{"compound": "Ir3NiCu2", "space_group": "No. 99", "system": "on the lattice of Co3NiCu2", "method": "revTPSS", "D(E) averaged from about 0.2 eV below to about 0.2 eV above EF [states/eV per atom]": 0.735}
{"compound": "Ti2MoGeSi5", "space_group": "No. 5", "method": "optB88-vdW", "D(E) averaged from about 0.2 eV below to about 0.2 eV above EF [states/eV per atom]": 0.309}